PBEsol predicts that ZrRh3 [Pm-3m] (with the lattice vectors of TiRh3) (remark: without LO-TO splitting) has a maximum zone-center phonon frequency (no LO-TO splitting) of 264 cm-1.
HSE06 gives Cu3Ti [Fm-3m] a DOS within ~0.2 eV of E_F of 0.651 states/eV per atom, an average Fermi velocity of 3.980 10⁵ m/s, a Hill-averaged shear modulus G_H of 36.33 GPa, a VRH Young's modulus of 100.3 GPa and a polycrystalline Poisson's ratio ν (Hill average) of 0.381.